Simulation summary

Calculations on Hg2WO4 (space group I222) with r2SCAN+D4 yield a formation energy per atom of -1.4 eV atom⁻¹. In experiments on Hg2WO4 (phase not stated), the formation enthalpy is -958 kJ/mol (298 K).
Calculations on SrSnO3 (space group Imma) with PBEsol+D3(BJ) yield a formation energy per atom of -2.5 eV atom⁻¹.
Calculations on LaFeSi (space group P4/nmm) (spin-restricted) with r2SCAN+rVV10 yield a formation energy per atom of -0.4 eV atom⁻¹.
Calculations on Hf3Se2Br6 (space group P2/m) with rev-vdW-DF2 yield a formation energy per atom of -1.3 eV atom⁻¹.
With DFT (r2SCAN), we obtain for Y2CdO2Br4 (space group P2_1/m) a formation energy per atom of -2.5 eV atom⁻¹.
With DFT (PBEsol), we obtain for Ba(OH)2·H2O (space group Pm) a formation energy per atom of -1.6 eV atom⁻¹. Experimentally, Ba(OH)2(H2O) (phase not stated) has a formation enthalpy of -299 kcal/mol, or -1.621 eV/atom (298 K).
With DFT (PBEsol), we obtain for L21-TiNi2Al a formation energy per atom of -0.6 eV atom⁻¹.
With DFT (r2SCAN), we obtain for SrAu4Tl (space group F-43m) a formation energy per atom of -0.4 eV atom⁻¹.